DFT results

1. Ba₂F₂Hg₂LiRbS₂Se₂ [No. 12]: r²SCAN+rVV10 net magnetic moment 0.00 μB per formula unit